First-principles data

Compound  Space group  Case  Theory  Remark  Mean electron effective mass [electron masses]
dipotassium peroxide  Cmce, orthorhombic  under uniaxial strain of +1.5% in the [100] direction, other dimensions fixed  r2SCAN meta-GGA  -  1.01
FrCuPaS₃  Cmcm, orthorhombic  -  r2SCAN+rVV10  -  7.40
Sr₂ScBiSn₂O₉  Cmmm, orthorhombic  -  OFR2  -  0.56
NaCa₂Br₅  Cmcm, orthorhombic  -  r2SCAN+rVV10  -  0.40
Li₄SmY₃Te₈  R3̄m, rhombohedral  -  r2SCAN+rVV10  -  0.42
SrZrTeO6  P-31c  -  r2SCAN meta-GGA  -  0.84
Rb₂TiW₃O₁₂  C2, monoclinic  -  r2SCAN meta-GGA  -  3.80
Sc₄Sb₃AsO₁₂  R3m, rhombohedral  -  MS2  -  0.69
ScAlSb₂S₆  R3m, rhombohedral  -  MS1  doubtful  0.64
Na2ThP2  P-3m1  -  LDA+SOC  -  0.56
KHgInF6  P-31c  -  r2SCAN meta-GGA  -  0.73
C₂₀H₂₄Cl₂N₈Ru  I4, tetragonal  -  r2SCAN+rVV10  -  6.00
LiYPdPb  F4̄3m, cubic  -  GGA-PBEsol  doubtful  0.57
C₂₀H₁₀Cl₈O₄  P1̄, triclinic  -  r2SCAN+D3(BJ)  doubtful  2.29
NaCuGa₂Se₄  I4̄, tetragonal  -  r2SCAN meta-GGA  -  0.16
SrSO4  P21/c  -  r2SCAN meta-GGA  -  0.49
Tl₂CeMgSe₄  P2/m, monoclinic  -  r2SCAN+rVV10  -  32.00
olivine dimagnesium silicate  -  -  r2SCAN meta-GGA  -  0.43
Y3CoO6  Cmc21  -  r2SCAN+U  -  47.00
Cd₃ZnS₂Te₂  Pmm2, orthorhombic  -  GGA-PBEsol  -  0.07
Al₇AsSb₆  R3m, rhombohedral  -  GGA-PBEsol  -  0.12
SrAgSeF  P4/nmm, tetragonal  -  r2SCAN meta-GGA  -  0.32
orthorhombic GeS  Pnma  +5.4% shear strain between [010] and [001]  HLE16  -  0.40
BaNiPuS₄  P1̄, triclinic  -  r2SCAN meta-GGA  -  5.20